DFT results

We ran r2SCAN on orthorhombic ZnSiN2 (Pna21) and found that its band edge's slope at 300 K (conduction edge at a fixed lattice) is -0.18 meV/K, its band edge's zero point shift (conduction edge at a fixed lattice) is -139 meV and its band edge's shift at 300 K (conduction edge at a fixed lattice) is -166 meV. When Ga4PtRh3La2 (P-4m2) is calculated with r2SCAN, the electrons per atom (filled shells, Pt 5d) is 8.9, the band centre from the Fermi level (filled shells, Pt 5d) is -3.82 eV, the electrons per atom (filled shells, Ga 4s) is 1.1, the band centre from the Fermi level (filled shells, Ga 4s) is -6.90 eV, the electrons per atom (filled shells, Ga 4p) is 2.0 and the band centre from the Fermi level (filled shells, Ga 4p) is -3.08 eV.